{"formula": "Ca1 F1 H1", "sg": "P4/nmm, #129", "xc": "SCAN+rVV10", "cell volume V [Å³]": 79.72, "number of formula units Z": 2}
{"formula": "L12 ZrIr3", "xc": "r²SCAN", "cell volume V [Å³]": 61.88, "number of atoms in the cell": 4, "volume per atom [Å³]": 15.47}
{"formula": "C10H15ClN4O2S", "sg": "P-1, #2", "xc": "r²SCAN+rVV10", "cell volume V (66 atoms) [Å³]": 631.6}
{"formula": "Hf1 In1 Pd2", "sg": "Cmmm, #65", "xc": "HSE12s", "cell volume V [Å³]": 145.4, "number of formula units Z": 2}